At the r²SCAN+rVV10 level, Sr2ZnP in Amm2 shows a field gradient Vzz (Zn) of 2.02 ×10²¹ V/m², a field gradient's asymmetry (Zn) of 0.81, a quadrupole coupling size (Zn) of 5.95 MHz, a highest NQR line (Zn) of 1.62 MHz, a field gradient Vzz (P) of -3.24 ×10²¹ V/m² and a field gradient's asymmetry (P) of 0.50.